Simulation summary

Task: estimate the DFT (r2SCAN) result for Co2Ta5O14 (No. 136).
Answer: conventional cell volume (42 atoms) 481.7 Å³ and volume per atom 11.47 Å³

Q: What does MACE-MPA-0 (machine-learned potential) give for Al2B3N2P3 (No. 8)?
A: The conventional cell volume (20 atoms) is 246.9 Å³.

Q: What does DFT (r2SCAN) give for La3Sn (No. 221)?
A: The volume of the unit cell is 128.6 Å³, the number of atoms in the cell is 4 and the volume per atom is 32.14 Å³.

Q: What does DFT (r2SCAN) give for CsMnI3 (cesium manganese iodide) (No. 194)?
A: The cell volume is 412.7 Å³ and the number of formula units Z is 2.

Q: What does PET-OMat-S (machine-learned potential) give for Zr3HfO8 (No. 115)?
A: The unit cell volume (12 atoms) is 137.7 Å³.

Task: estimate the r2SCAN+U result for CuMgFeO3 (No. 14).
Answer: cell volume (Z = 4) 258.7 Å³ and volume per atom 10.78 Å³

Q: What does r2SCAN+rVV10 give for V2SI2 (I4mm)?
A: The unit cell volume (Z = 2) is 267.0 Å³.

Q: What does hybrid DFT (HSE06) give for ZrSn2O6 (Pnnm)?
A: The volume of the unit cell (18 atoms) is 221.2 Å³.

Task: estimate the r2SCAN+rVV10 result for IrNiSe4 (No. 12).
Answer: volume of the unit cell (12 atoms) 229.0 Å³

Task: estimate the DFT (LDA) result for Ni3S2 (nickel subsulfide) (No. 155).
Answer: unit cell volume (hexagonal axes, 15 atoms) 186.1 Å³

Q: What does DFT-PBEsol give for TaN (tantalum nitride) (No. 109)?
A: The unit cell volume (Z = 4) is 85.05 Å³.

Task: estimate the DFT (r2SCAN) result for InTa(PO4)2 (No. 14).
Answer: cell volume 793.0 Å³ and number of formula units Z 4

Q: What does DFT (r2SCAN) give for double perovskite tricalcium tungstate?
A: The unit cell volume (Z = 2) is 256.8 Å³.

Q: What does PET-OMAD-S (machine-learned potential) give for Mg5Pb (R32)?
A: The unit cell volume (hexagonal axes) is 417.3 Å³ and the number of atoms in the cell is 18.

Q: What does r2SCAN+rVV10 give for CsAgCdO2 (No. 13)?
A: The volume of the conventional unit cell is 207.4 Å³, the number of atoms in the cell is 10 and the volume per atom is 20.74 Å³.

Q: What does DFT (r2SCAN) give for HfPtSi2 (No. 26)?
A: The unit cell volume is 132.2 Å³ and the number of formula units Z is 2.